DFT results

| Formula | Space group | System | Theory | Result | measured |
|---|---|---|---|---|---|
| fluorite cadmium difluoride | - | on the lattice of CaF2 | PBEsol | mean electron mass 0.37 electron masses | unstrained CdF2 (Fm-3m): electron mass 0.4 m_e |
| digold sulfide | Pn-3m | - | PBEsol | lowest optical phonon at the zone centre (negative if imaginary) 18.25 cm⁻¹ | - |